DFT results

1. BaZnAl3 [I4mm]: GGA-PBEsol electronic density of states near the Fermi level (within about 0.4 eV) 0.368 states/eV per atom
2. Hf4Zr3C7 [R3m], neutral Hf vacancy (site 2 of 4), 42-atom cell: HSE electronic density of states near the Fermi level (within about 0.4 eV) 0.213 states/eV per atom
3. La2AgSi3 [Fmmm]: WC electronic density of states near the Fermi level (within about 0.4 eV) 0.427 states/eV per atom
4. SnHg2Cd3Se6 [C2]: v2-sregTM electronic density of states near the Fermi level (within about 0.4 eV) 0.146 states/eV per atom
5. FeB-type hafnium monosilicide: MS-PBEl electronic density of states near the Fermi level (within about 0.4 eV) 0.261 states/eV per atom
6. VSiC2 [P3m1], -1% strain applied along the [11-20] axis: OFR2 electronic density of states near the Fermi level (within about 0.4 eV) 0.362 states/eV per atom
7. Ti8C3P2N3 [P-3m1], As-on-P substitution, dopant: As, 25%: r²SCAN+SOC electronic density of states near the Fermi level (within about 0.4 eV) 0.334 states/eV per atom
8. Mg2CdTi3Ru3Ir3 [Imm2]: AM05 electronic density of states near the Fermi level (within about 0.4 eV) 0.745 states/eV per atom
9. HfPtZn [P-62m]: rSCAN electronic density of states near the Fermi level (within about 0.4 eV) 0.554 states/eV per atom
10. Mg2IrCu3 [R-3m]: DFT-LDA electronic density of states near the Fermi level (within about 0.4 eV) 0.414 states/eV per atom
11. Hf5Si4 [P63/mcm], As-on-Si substitution (8-fold site), dopant: As, 4.17%: r²SCAN electronic density of states near the Fermi level (within about 0.4 eV) 0.399 states/eV per atom
12. Au2InSn [Pm], Pm ordering, 0% unlike pairs: r²SCAN electronic density of states near the Fermi level (within about 0.4 eV) 0.374 states/eV per atom